Cd1 Lu2 Rh3 (P-3m1, #164) | r²SCAN | states at the Fermi level: 0.19 per eV per atom
B2 Co5 Fe2 Si1 (P4/mbm, #127) | r²SCAN | states at the Fermi level: 0.27 per eV per atom
SrMg4Ir (Pmma) | r²SCAN | states at the Fermi level: 0.48 per eV per atom
Ge1 S2 V1 (P6<sub>3</sub>/mmc, #194) | r²SCAN | states at the Fermi level: 0.31 per eV per atom
As1 C4 Hf6 (Cmcm, #63) | r²SCAN | states at the Fermi level: 0.15 per eV per atom
La6 Ni6 P17 (I-43m, #217) | r²SCAN | states at the Fermi level: 0.21 per eV per atom
Ge3 La2 Ru1 (Fmmm, #69) | r²SCAN | states at the Fermi level: 0.65 per eV per atom
As1 Cr2 Ni9 (P-1, #2) | r²SCAN | states at the Fermi level: 1.08 per eV per atom
Ag3GaBr2F6 (C2/m) | r²SCAN | states at the Fermi level: 0.33 per eV per atom
Ge2 La2 Tl1 (P4/mbm, #127) | r²SCAN | states at the Fermi level: 0.41 per eV per atom
Hf2 Pt1 Ti1 (P4/mmm, #123) | r²SCAN | states at the Fermi level: 0.57 per eV per atom
Co3 La8 Ni2 (C2/m, #12) | r²SCAN | states at the Fermi level: 0.82 per eV per atom
Nb2 Ni2 Pd1 (P4/mbm, #127) | r²SCAN | states at the Fermi level: 0.97 per eV per atom
B2 Co2 Rh1 Y1 (Cmmm, #65) | r²SCAN | states at the Fermi level: 0.26 per eV per atom
Ag4 Au3 Sn1 (Immm, #71) | r²SCAN | states at the Fermi level: 0.30 per eV per atom
Ca2NiZn7 (P-4m2) | r²SCAN | states at the Fermi level: 0.47 per eV per atom
Fe4 Ti1 V3 (P4/mmm, #123) | r²SCAN | states at the Fermi level: 0.73 per eV per atom
Au2 Ca3 Mg2 P4 (P-3m1, #164) | r²SCAN | states at the Fermi level: 0.012 per eV per atom
Al2 Ga2 Mg3 (Immm, #71) | r²SCAN | states at the Fermi level: 0.33 per eV per atom
Ba1 Rh4 Y1 (F-43m, #216) | r²SCAN | states at the Fermi level: 0.71 per eV per atom
SrAg4Al4 (I4/m) | r²SCAN | states at the Fermi level: 0.18 per eV per atom
La1 Sc1 Te2 (R-3m, #166) | r2SCAN+rVV10 | states at the Fermi level: 0.67 per eV per atom
Au5 Mg4 Zn1 (P4/mmm, #123) | r²SCAN | states at the Fermi level: 0.26 per eV per atom
Au1 Ca2 (Pnma, #62) | r²SCAN | states at the Fermi level: 0.70 per eV per atom